DFT results

formula; space group; functional; result
Sc6HfZr2; #12; DFT-r2SCAN; "ρλ along the worst axis 24.6 ×10⁻¹⁶ Ω m²; spin polarization P of the electric current 0.0 %"
Y2CoGa; #38; DFT-r2SCAN; "ρλ along the worst axis 29.6 ×10⁻¹⁶ Ω m²; spin polarization P of the electric current 26 %"
Ca3Ag2Ge4; #12; DFT-r2SCAN; ρλ along the worst axis 53.3 ×10⁻¹⁶ Ω m²
PuRuGaH2; Cmcm; DFT-r2SCAN; ρλ along the worst axis 114 ×10⁻¹⁶ Ω m²
CaMn2Al9; #191; DFT-r2SCAN; ρλ along the worst axis 136 ×10⁻¹⁶ Ω m²
PtAl4B; #141; DFT-r2SCAN; ρλ along the worst axis 16.4 ×10⁻¹⁶ Ω m²
Ba8AgN2; C2/m; r2SCAN+rVV10; "ρλ along the worst axis 97.6 ×10⁻¹⁶ Ω m²; spin polarization P of the electric current 13 %"
TaRu2Zn; P4/mmm; DFT-r2SCAN; ρλ along the worst axis 18.6 ×10⁻¹⁶ Ω m²
CsAgMnTe3; #11; r2SCAN+rVV10; "ρλ along the worst axis 319 ×10⁻¹⁶ Ω m²; spin polarization P of the electric current 47 %"
Y6RhAs2; P-62m; r2SCAN+rVV10; "ρλ along the worst axis 76.8 ×10⁻¹⁶ Ω m²; spin polarization P of the electric current 38 %"
ZrGa6Al; #65; DFT-r2SCAN; ρλ along the worst axis 15.6 ×10⁻¹⁶ Ω m²
Hf3Co2RhGa3; P-62m; DFT-r2SCAN; ρλ along the worst axis 24.5 ×10⁻¹⁶ Ω m²
YNb2Pd9; #139; DFT-r2SCAN; ρλ along the worst axis 35.9 ×10⁻¹⁶ Ω m²
Ca2Au3Ga4; #64; DFT-r2SCAN; ρλ along the worst axis 24.0 ×10⁻¹⁶ Ω m²
CaIr6Si4; #187; DFT-r2SCAN; ρλ along the worst axis 22.7 ×10⁻¹⁶ Ω m²
La2AgAu4Ga3; P-4m2; DFT-r2SCAN; ρλ along the worst axis 30.9 ×10⁻¹⁶ Ω m²
Hf2AuZn6; P-3m1; DFT-r2SCAN; ρλ along the worst axis 13.6 ×10⁻¹⁶ Ω m²
Pt3Sn2Sb; #63; DFT-r2SCAN; ρλ along the worst axis 15.1 ×10⁻¹⁶ Ω m²
TmCrB4; #55; DFT-r2SCAN; ρλ along the worst axis 336 ×10⁻¹⁶ Ω m²
BiRhSbO6; P-31c; DFT-r2SCAN; "ρλ along the worst axis 50.2 ×10⁻¹⁶ Ω m²; spin polarization P of the electric current -81 %"
Sr2PdAg3Ga4; #115; DFT-r2SCAN; ρλ along the worst axis 28.8 ×10⁻¹⁶ Ω m²
CaPd3As2; #12; DFT-r2SCAN; ρλ along the worst axis 38.6 ×10⁻¹⁶ Ω m²
Sc4Mo2Ga3C3; #15; DFT-r2SCAN; ρλ along the worst axis 58.6 ×10⁻¹⁶ Ω m²
HfPd6Au2; #136; DFT-r2SCAN; ρλ along the worst axis 20.6 ×10⁻¹⁶ Ω m²